Crystal & Space group & Functional & Average interband dielectric loss factor ε″ over the 800–2500 nm band \\
\hline
PdPt8B5 & C2/m & r²SCAN & 41 \\
tetragonal Hf2 La1 Rh2 & I4/mmm, tetragonal & r²SCAN & 29 \\
tetragonal Co1 Ni1 Pd1 & I4mm, tetragonal & r²SCAN & 50 \\
tetragonal Al2 Co1 Cr1 Ir2 Zr2 & P$\bar{4}$m2, tetragonal & r²SCAN & 16 \\
W2RhPt & P4/mmm & r²SCAN & 33 \\
orthorhombic Ta1 Ti1 W4 & Cmmm, orthorhombic & r²SCAN & 36 \\
tetragonal Mo1 Ru1 Ti2 & P4/mmm, tetragonal & r²SCAN & 32 \\
tetragonal Ca4 Ge1 Sb1 & P4/mmm, tetragonal & r²SCAN & 0.79 \\
ThRu3Si2 & P6/mmm & r²SCAN & 32 \\
orthorhombic Ga1 Ge1 Mo1 & Fdd2, orthorhombic & r²SCAN & 8.7 \\
monoclinic Ba2 In1 Zn2 & C2/m, monoclinic & r²SCAN & 29 \\
rhombohedral Ir3 Mg2 Nb2 & R$\bar{3}$m, rhombohedral & r²SCAN & 21 \\
orthorhombic Ag1 C4 Zr6 & Cmcm, orthorhombic & r²SCAN & 32 \\
tetragonal In1 Zn1 Zr6 & P4/mmm, tetragonal & r²SCAN & 51 \\
tetragonal Co2 Si2 Zr1 & I4/mmm, tetragonal & r²SCAN & 27 \\
rhombohedral Nb1 Ni2 Ti2 Zn2 & R$\bar{3}$m, rhombohedral & r²SCAN & 48 \\
tetragonal Al2 Ir2 Mn1 Ni2 Ti1 & P$\bar{4}$m2, tetragonal & r²SCAN & 19 \\
monoclinic Ba4 C5 Rh3 & C2/m, monoclinic & r²SCAN & 13 \\
tetragonal Ag1 Al3 Ca2 Ga4 & P$\bar{4}$m2, tetragonal & r²SCAN & 28 \\
tetragonal Ag1 Cu2 Zr2 & P4/mbm, tetragonal & r²SCAN & 28 \\
PdAg4Au3 & C2/m & r²SCAN & 15 \\
RhGa2 & Pnma & r²SCAN & 13 \\
FePdAl2 & P4/mmm & r²SCAN & 21 \\
YAmN2 & R-3m & r²SCAN & 10 \\
VMnRu2 & P4/mmm & r²SCAN & 45 \\
Zr6In5Al & Immm & r²SCAN & 23 \\
tetragonal Ag1 Al3 Sc4 & I4/mmm, tetragonal & r²SCAN & 20 \\
tetragonal Au1 Zn1 Zr4 & P4/mmm, tetragonal & r²SCAN & 37 \\
hexagonal Ca1 Ge1 Zn1 & P$\bar{6}$m2, hexagonal & r²SCAN & 13 \\
Zr4RuIr3 & I4/mmm & r²SCAN & 44 \\
tetragonal Cr1 Ga3 Ti4 & I4/mmm, tetragonal & r²SCAN & 28 \\
hexagonal C2 In1 Nb4 Ni1 & P$\bar{6}$m2, hexagonal & r²SCAN & 37 \\